Computed values

Task: estimate the r2SCAN result for the F_C–V_Si complex in 4H-SiC.
Answer: E(+/2+) - E_VBM 0.33 eV, E(0/+) - E_VBM 1.34 eV, acceptor ionization energy (-/0) 1.70 eV, E(2-/-) - E_VBM 2.23 eV and E(3-/2-) - E_VBM 2.49 eV

Q: What does r2SCAN give for the P_Si–V_N complex in beta-Si3N4 (remark: P_Si–v_N can rearrange into a lower defect)?
A: The E(0/2+) - E_VBM is 1.13 eV and the E(3-/0) - E_VBM is 3.49 eV.

Task: estimate the r2SCAN with HSE06 band edges result for a N_Te center in HgCu2SiTe2S2 in No. 5.
Answer: acceptor ionization energy (-/0) 0.02 eV and E_CBM - E(-/0) 0.99 eV

Task: estimate the HSE06 result for a Si_B center in BaGaBO3F2 in No. 176 (remark: further charges may be stable).
Answer: E(-/+) - E_VBM 6.09 eV and E_CBM - E(-/+) 1.12 eV

Q: What does HSE06 give for a Cr_Mg center in MgCa2Li4Si2N6 in No. 12 (remark: further charges may be stable)?
A: The E(+/3+) - E_VBM is 0.14 eV, the E_CBM - E(+/3+) is 4.45 eV, the E(0/+) - E_VBM is 1.16 eV, the donor ionization energy (0/+) is 3.43 eV, the acceptor ionization energy (-/0) is 4.58 eV and the E_CBM - E(-/0) is 0.01 eV.

Q: What does r2SCAN with HSE06 band edges give for Zr on Y's site in Y3ScO6 in Cmc21 (site 8b at 0.2 0.39 0.05)?
A: The E(0/+) - E_VBM is 4.50 eV and the donor ionization energy (0/+) is 0.89 eV.

Task: estimate the HSE06 result for the Ti_Hf–O_i complex in polar orthorhombic HfO2 in No. 29.
Answer: E(4-/3-) - E_VBM 5.48 eV and E_CBM - E(4-/3-) 0.60 eV

Q: What does HSE06 give for a C_As center in chalcopyrite BeGeAs2?
A: The acceptor ionization energy (-/0) is 0.04 eV and the E_CBM - E(-/0) is 1.26 eV.

Q: What does HSE06 give for N on O's site in SrC2O2N2 in R3c (site 18b at 0.14 0.43 0.81)?
A: The E(0/+) - E_VBM is 0.48 eV, the donor ionization energy (0/+) is 4.90 eV, the acceptor ionization energy (-/0) is 2.44 eV and the E_CBM - E(-/0) is 2.94 eV.

Q: What does r2SCAN with HSE06 band edges give for a Dy_Ba center in double perovskite MoMgBa2O6 (remark: further charges may be stable; 4f levels left out)?
A: The E(0/+) - E_VBM is 2.70 eV and the donor ionization energy (0/+) is 0.76 eV.

Q: What does DD-RSH-CAM give for a H_i center in α-SrSiO3 in No. 15?
A: The E(-/+) - E_VBM is 6.26 eV and the E_CBM - E(-/+) is 2.67 eV.

Q: What does DD-RSH-CAM give for an In_P center in InCa3P3 in No. 62 (4c (0.05, 0.25, 0.37)) (remark: further charges may be stable)?
A: The E(3+/4+) - E_VBM is 0.07 eV, the E_CBM - E(3+/4+) is 1.75 eV, the E(+/3+) - E_VBM is 0.14 eV, the E_CBM - E(+/3+) is 1.68 eV, the E(0/+) - E_VBM is 0.47 eV and the donor ionization energy (0/+) is 1.35 eV.

Task: estimate the HSE06 result for the Hf_Si–V_Si complex in alpha-quartz SiO2 in No. 154 (remark: the host may rearrange around Hf_Si–v_Si(-1); Hf_Si–v_Si can rearrange into a lower defect).
Answer: acceptor ionization energy (-/0) 2.46 eV and E_CBM - E(-/0) 5.32 eV

Task: estimate the HSE06 result for an As_S center in RbBS3 in No. 14 (crystallographic site 4e, x/a = 0.43, y/b = 0.68, z/c = 0.67).
Answer: E(0/+) - E_VBM 0.88 eV, donor ionization energy (0/+) 2.59 eV, acceptor ionization energy (-/0) 1.45 eV and E_CBM - E(-/0) 2.02 eV

Task: estimate the HSE06 result for Mo on Sb's site in Ba4Sb6O19 in I23.
Answer: E(0/+) - E_VBM 1.41 eV and donor ionization energy (0/+) 1.37 eV

Q: What does r2SCAN+rVV10 with HSE06 band edges give for a Se_Ge center in K2GeSe3 in No. 2?
A: The E(+/2+) - E_VBM is 0.18 eV, the E_CBM - E(+/2+) is 2.49 eV, the E(0/+) - E_VBM is 0.31 eV, the donor ionization energy (0/+) is 2.35 eV, the acceptor ionization energy (-/0) is 1.71 eV and the E_CBM - E(-/0) is 0.95 eV.

Q: What does r2SCAN with HSE06 band edges give for a V_Li center in Li4SeO5 in No. 15 (site (0.11, 0.17, 0.44), multiplicity 8, Wyckoff letter f) (remark: further charges may be stable)?
A: The acceptor ionization energy (-/0) is 1.84 eV and the E_CBM - E(-/0) is 2.96 eV.

Task: estimate the r2SCAN with HSE06 band edges result for a V_Mg center in tilasite (CaMgAsO4F).
Answer: E(2-/-) - E_VBM 2.42 eV and E_CBM - E(2-/-) 3.89 eV

Q: What does HSE06 give for a Li_Sr center in Cu2Mg2Sr3As4 in No. 164 (2c (0, 0, 0.27))?
A: The acceptor ionization energy (-/0) is 0.02 eV and the E_CBM - E(-/0) is 0.98 eV.

Q: What does HSE06 give for a V_S center in SnKPS4 in No. 14 (crystallographic site 4e, x/a = 0.13, y/b = 0.08, z/c = 0.93) (remark: further charges may be stable)?
A: The E(0/2+) - E_VBM is 0.63 eV and the E_CBM - E(0/2+) is 1.93 eV.

Task: estimate the r2SCAN with HSE06 band edges result for an O_N center in Ba3P6O6N8 in No. 147 (6g site at (0.02, 0.33, 0.4)).
Answer: E(-/+) - E_VBM 3.41 eV and E_CBM - E(-/+) 2.62 eV

Q: What does DD-RSH-CAM give for a C_P center in Al3CuP2Se2 in No. 115?
A: The acceptor ionization energy (-/0) is 0.18 eV and the E_CBM - E(-/0) is 2.22 eV.

Task: estimate the r2SCAN result for a Ta_Hf center in non-crystalline O-Al-Hf (25 at.% Al and 12.5 at.% Hf, balance O) (site-averaged) (remark: the same calculation in HSE06 failed its lab check; a learned potential made the glass).
Answer: E(0/+) - E_VBM 3.51 eV and acceptor ionization energy (-/0) 4.03 eV

Task: estimate the HSE06 result for a V_N center in AlGa2N3 in No. 44 (4d site at (0, 0.16, 0.76)).
Answer: acceptor ionization energy (-/0) 3.55 eV and E_CBM - E(-/0) 0.22 eV